Calculated properties

Crystal & Symmetry & Method & Result \\
\hline
Cs2NiI4 & P21/m & r²SCAN+rVV10 & conventional cell volume 615.3 Å³; number of formula units Z 2 \\
Sr$_{5}$Bi$_{3}$ & P6$_{3}$/mcm, #193 & r2SCAN & unit cell volume (Z = 2) 618.2 Å³ \\
LiCa2FeN2 & P42/mnm & r2SCAN & unit-cell volume 188.4 Å³; number of atoms in the cell 12 \\
zinc-blende CuBr & - & r2SCAN & unit cell volume (8 atoms) 180.9 Å³ \\
Zr3TiO8 & Amm2 & SevenNet-l3i5 (machine-learned potential) & cell volume V (24 atoms) 274.0 Å³ \\
V$_{5}$Al$_{4}$ & I4/mmm, #139 & PBEsol & volume of the unit cell (18 atoms) 250.2 Å³ \\
TbFe4C4 & P42/nmc & PBE & conventional cell volume 163.8 Å³; number of atoms in the cell 18 \\
Li$_{2}$NiCu$_{9}$ & P$\bar{3}$m1, #164 & PBEsol & volume of the unit cell (Z = 1) 134.8 Å³ \\